Na2Cu2CrS4 [Cm, monoclinic]; DFT (r2SCAN); net magnetic moment 2.45 μB/formula unit
Ge2Te3 [P-3m1, trigonal]; optB86b-vdW; net magnetic moment 0.00 μB/formula unit
CoCuAl2 [Cmme, orthorhombic]; DFT (r2SCAN); net magnetic moment 0.00 μB/formula unit
Rh4Ga13 [C2/m]; DFT (r2SCAN); net magnetic moment 0.00 μB/formula unit
LuY2Au6 [I4/mmm]; DFT (r2SCAN); net magnetic moment 0.00 μB/formula unit
KPtF3 [Pm-3m]; DFT (r2SCAN); net magnetic moment 0.00 μB/formula unit
SrCa3Ni [P-1]; DFT (r2SCAN) (remark: the magnetic order is undecided); net magnetic moment 0.16 μB/formula unit
V2PtS4Se2 [P3m1, trigonal]; DFT (LDA) (remark: another spin order may be lower); net magnetic moment 1.93 μB/formula unit
SnCF8 [Pc, monoclinic]; r²SCAN+rVV10; net magnetic moment 0.00 μB/formula unit
MnNiH4 [P4/mmm, tetragonal]; DFT-PBEsol (remark: doubtful: a reported test of magnetic order or of stability may not show what is said of it; another spin order may be lower); net magnetic moment 2.66 μB/formula unit
InS (indium monosulfide) [P63/mmc, hexagonal]; vdW-DF3-opt2; net magnetic moment 0.00 μB/formula unit
ReCoCu2AuGe [P1, triclinic]; DFT (r2SCAN) (remark: the magnetic order is undecided); net magnetic moment 0.09 μB/formula unit